Simulation summary

formula, space group, method, volume-specific absorption cross-section σ_abs/V of a small sphere in H₂O (400–700 nm) [μm²/μm³], volume-specific absorption cross-section σ_abs/V of a small sphere in H₂O (700–1350 nm) [μm²/μm³]
Hf₄PdAu intermetallic, P4/mmm, r²SCAN, 13, 5.0
Mg₂Ru₂Sn intermetallic, P4/mbm, r²SCAN, 16, 4.7